Simulation summary

r2SCAN+rVV10 with HSE06 band edges gives a SiO2 (100) [P41212]/sillenite Bi12GeO20 (110) junction a band offset VBM(SiO2) − VBM(Bi12GeO20) of -1.89 eV and a band offset CBM(SiO2) − CBM(Bi12GeO20) of 2.30 eV.